{"formula": "AlCo2Ta2Sb", "sg": "I-42d", "xc": "DFT-r2SCAN", "mean atomic volume [Å³/atom]": 16}
{"formula": "Mg4Hg2CdGa", "sg": "I4/mcm", "xc": "DFT-r2SCAN", "mean atomic volume [Å³/atom]": 21}
{"formula": "L12 AlCu3", "sg": "Pm-3m", "xc": "DFT-PBEsol", "mean atomic volume [Å³/atom]": 12}
{"formula": "MnRaF4", "sg": "Cmc2_1", "xc": "r2SCAN+U", "mean atomic volume [Å³/atom]": 17}
{"formula": "La2Au4ZnGaIn2", "sg": "C222", "xc": "DFT-r2SCAN", "mean atomic volume [Å³/atom]": 23}
{"formula": "YLaSbP", "sg": "R3m", "xc": "DFT-r2SCAN", "mean atomic volume [Å³/atom]": 29}
{"formula": "GaAl2InSb4", "sg": "I-4", "xc": "mBEEF", "mean atomic volume [Å³/atom]": 31}
{"formula": "TlRb3Cl4", "sg": "I4/mmm", "case": "under biaxial strain of +1.5% in the (100) plane", "xc": "rev-vdW-DF2", "mean atomic volume [Å³/atom]": 36}